monoclinic Mg(ClO3)2·2H2O (P2_1/c, monoclinic) | r2SCAN+rVV10 | C11 34.4 GPa | C12 15.8 GPa | C13 13.9 GPa | C22 37.2 GPa | C23 25.0 GPa | C33 64.1 GPa
SnNb2Te4 (P21/c) | r2SCAN+rVV10 | C44 12.0 GPa | C55 6.4 GPa | C66 55.1 GPa | C15 -1.8 GPa | C25 2.5 GPa | C35 0.0 GPa
monoclinic CdHg2S3 (Cc, monoclinic) | r2SCAN+rVV10 | C46 -6.8 GPa
Zr2TaB6 (P6/mmm) | r²SCAN | C11 587 GPa | C12 83.9 GPa | C13 156 GPa | C33 431 GPa | C44 252 GPa
Tl2RuCl6 (I4/mmm) | r2SCAN+rVV10 | C11 38.7 GPa | C12 14.3 GPa | C13 21.2 GPa | C33 33.7 GPa | C44 16.0 GPa | C66 10.0 GPa
monoclinic NbScS4 (C2/m, monoclinic) | r2SCAN+rVV10 | C11 44.2 GPa | C12 10.5 GPa | C13 30.8 GPa | C22 137 GPa | C23 26.3 GPa | C33 93.0 GPa
triclinic In2ZnTe2S2 (P1, triclinic) | r2SCAN+rVV10 | C11 44.6 GPa | C12 30.6 GPa | C13 29.3 GPa | C22 55.0 GPa | C23 29.6 GPa | C33 57.3 GPa
4H-AlN | r²SCAN | C11 405 GPa | C12 144 GPa | C13 90.6 GPa | C33 434 GPa | C44 118 GPa
rhombohedral Ir3Te2Se6 (R-3, rhombohedral) | r²SCAN | C15 -0.1 GPa
orthorhombic PtYCa2 (Amm2, orthorhombic) | r²SCAN | C44 21.8 GPa | C55 17.4 GPa | C66 21.4 GPa
Ca8In2Bi (C2/m) | r²SCAN | C46 0.4 GPa
tetragonal AlIr2TaCa (I-4m2, tetragonal) | r²SCAN | C11 181 GPa | C12 124 GPa | C13 124 GPa | C33 234 GPa | C44 32.3 GPa | C66 65.1 GPa
tetragonal BiCa2Ba2AsO (I4mm, tetragonal) | r2SCAN+rVV10 and r2SCAN | C11 91.0 GPa | C12 34.0 GPa | C13 22.4 GPa | C33 76.3 GPa | C44 22.2 GPa | C66 54.3 GPa
monoclinic AlSrLiF6 (P2_1/c, monoclinic) | r²SCAN | C44 32.6 GPa | C55 30.7 GPa | C66 32.8 GPa | C15 -2.2 GPa | C25 -3.0 GPa | C35 18.7 GPa
orthorhombic Ga2AgBaGe (Imm2, orthorhombic) | r²SCAN | C11 91.6 GPa | C12 36.8 GPa | C13 44.4 GPa | C22 88.7 GPa | C23 37.2 GPa | C33 92.4 GPa
monoclinic C12H8BrFO (Cc, monoclinic) | r2SCAN+rVV10 | C44 1.7 GPa | C55 2.4 GPa | C66 7.1 GPa | C15 -1.7 GPa | C25 -1.3 GPa | C35 0.0 GPa